Computed values

iridium germanide IrGe (#198) by LDA => volume of the conventional unit cell (8 atoms) 113.9 Å³, volume per atom 14.24 Å³
Rb5Se3 (I4/m) by r²SCAN+rVV10 => conventional cell volume 1123 Å³, number of atoms in the cell 32